Simulation summary

When Mo1 S4 Sr1 (space group I41/amd) is calculated with M06-SX, the calculated band gap is 2.09 eV.
When N on O's site in CaO2 (space group C2/c) is calculated with hybrid DFT (HSE06), the transition level above valence band (+1/0) is 1.35 eV, the transition level below conduction band (+1/0) is 3.96 eV, the transition level above valence band (0/-1) is 3.15 eV and the transition level below conduction band (0/-1) is 2.15 eV.
We ran DFT (r2SCAN) on K1 Lu1 O7 P2 (space group P21/c) and found that its bulk over shear modulus is 1.43, its longitudinal sound speed is 4.33 km/s, its transverse sound speed is 2.60 km/s, its mean sound speed is 2.88 km/s, its Debye temperature is 346 K and its minimum lattice thermal conductivity is 0.86 W/(m K).
We ran DFT (r2SCAN) on Al(001) contact on As-terminated GaAs(001) with As replaced by Te at the interface (1.56×10¹⁴ cm⁻²) (remark: an idealized interface; this method failed its lab check on Si and Ge) and found that its energy relative to the main interface site (in place of As, in the interior of GaAs) is 1.00 eV, its energy relative to the main interface site (in place of As, in the seventh atomic layer of GaAs) is 0.77 eV, its energy relative to the main interface site (in place of As, in the third atomic layer of GaAs) is 0.29 eV and its energy relative to the main interface site (in place of As, in the first atomic layer of GaAs) is 0.00 eV.
We ran DFT (r2SCAN) on Al3 In4 P2 Sb5 (space group R3m) (lattice parameters set to In4Al3As2Sb5 values) and found that its lowest optical phonon at the zone centre (negative if imaginary) is 24.90 cm⁻¹.
When the lanthanum-hafnium pair (LaAl–HfAl) in α-Al2O3 is calculated with hybrid DFT (HSE06) (remark: Hf_Al–La_Al(+3) may not be converged; shallow levels aren't counted), the highest stable charge is 3 e.
When Ag1 Au1 Mg6 (space group P-6m2) is calculated with DFT (r2SCAN), the permittivity at 633 nm (ε1) is -23 and the permittivity at 633 nm (ε2) is 12.
When In1 Mn1 Pt6 (space group P4/mmm) is calculated with DFT (r2SCAN), the wavelength (dip in reflectance) is 640 nm and the reflectance (dip in reflectance) is 59 %.
We ran DFT (r2SCAN) on Hg2 K2 O1 Rb2 (space group C2/m) and found that its formation energy is -0.58 eV/atom.
We ran r²SCAN with HSE06 band edges on an arsenic vacancy (VAs) in As1 Ru1 Se1 (space group P21) (Wyck. 2a, frac. coords. 0.35 0.63 0.38) and found that its zero phonon line (hole capture at charge -1) is 0.91 eV, its relaxation energy (hole capture at charge -1) is 0.06 eV, its emission peak if radiative (hole capture at charge -1) is 0.85 eV and its emission width at 300 K (hole capture at charge -1) is 0.13 eV.
We ran DFT (LDA) on Bi1 Co2 Nb6 Sb1 (space group Pm) and found that its density of states within about 0.4 eV of the Fermi level is 0.831 states/eV per atom.
We ran DFT-PBEsol on Ag1 Cu3 Ni1 (space group Imm2) ((001)-plane biaxial strain: +1.5%) (remark: without LO-TO splitting) and found that its highest zone-center phonon is 246 cm-1.